{"formula": "Zn₂CdTe₃", "sg": "Cmc2₁", "xc": "SOGGA11-X", "unit cell volume [Å³]": 753.9, "number of formula units Z": 4}
{"formula": "GdScSb", "sg": "P4/nmm", "xc": "r2SCAN+rVV10", "unit cell volume [Å³]": 155.5, "number of formula units Z": 2}
{"formula": "TiFe₂Al", "sg": "P4/mmm", "xc": "LDA", "unit cell volume [Å³]": 46.21, "number of formula units Z": 1}
{"formula": "Ni₂Sn", "sg": "P6₃/mmc", "xc": "LAK", "unit cell volume [Å³]": 85.63, "number of atoms in the cell": 6}
{"formula": "Mn₃Nb₈O₁₆", "sg": "P1̄", "xc": "r²SCAN", "unit cell volume [Å³]": 339.7, "number of atoms in the cell": 27}
{"formula": "Na₃BiCdO₅", "sg": "P1̄", "xc": "r²SCAN", "unit cell volume (20 atoms) [Å³]": 254.6}
{"formula": "C₉Si₇", "sg": "P3m1", "xc": "SevenNet-l3i5 (machine-learned potential)", "unit cell volume [Å³]": 160.8, "number of formula units Z": 1}
{"formula": "K2SeBr6", "sg": "Fm-3m", "xc": "MACE-MPA-0+D3(BJ) (machine-learned potential)", "unit cell volume [Å³]": 1159, "number of atoms in the cell": 36}